Simulation summary

[r2SCAN+rVV10] monoclinic TbInZrS₅ (No. 12): atomic volume = 22 Å3/atom
[r²SCAN] orthorhombic Hf₇As₂P₂ (No. 44): maximum ρλ over the transport axes = 34.9 ×10⁻¹⁶ Ω m²
[HSE06 + SOC] rhombohedral CdInSbS (No. 160): undoped Seebeck coefficient at room temperature = 7 μV K⁻¹, undoped Seebeck coefficient at 600 K = 9 μV K⁻¹, undoped Seebeck coefficient at 900 K = -2 μV K⁻¹
[r²SCAN] Y4FeGa12 (Im-3m): net spin moment = 0.1 Bohr magnetons per atom